BiSbSe2Te, sheet, two layers, parallel, Se over Se by PBEsol+D3(BJ) => interlayer binding energy of the bilayer 0.388 J m-2
Na3Ag3P2 (R-3m) by r2SCAN+rVV10 => hole effective mass in the heaviest direction 1.38 m_0, energy separation to the next band at the valence band maximum 0.00 eV, smallest vertical gap to the next band up among states near the conduction band edge 1.03 eV, smallest energy separation to the next band among states near the valence band maximum 0.00 eV, energy separation between the CBM and the opposite-spin conduction band edge 0.00 eV, absolute VBM offset between spin channels 0.00 eV
TiTaCu<sub>2</sub> (Fm-3m, cubic) by WC (remark: doubtful: it includes the strain energy of another functional's geometry) => enthalpy of formation 0.08 eV/atom
K<sub>2</sub>SbBrCl<sub>5</sub> (P-1, triclinic) by HSEsol => calculated E<sub>g</sub> (direct) 1.09 eV, D<sub>calc</sub> 2.77 g/cm^3
LiAlSi (F-43m, cubic), biaxial ε<sub>∥</sub> = -2%, (110) plane by DFT-PBEsol (remark: without LO-TO splitting) => highest phonon wavenumber at q = 0 (without LO–TO splitting) 401 cm^-1
CuAlGeS<sub>4</sub> (Imma, orthorhombic) by DFT-r2SCAN => shear modulus 48 GPa, modulus of elasticity 124 GPa
ordered Ge<sub>0.5</sub>Si<sub>0.5</sub>O<sub>2</sub> (C2, monoclinic), -1% [001] uniaxial strain by PBE+D3(BJ) => volume per atom 15.2 A^3/atom
WMoS2Se2 (Cm), +2.4% shear strain between [010] and [001] by PBE+D3(BJ) => static relative permittivity 13.6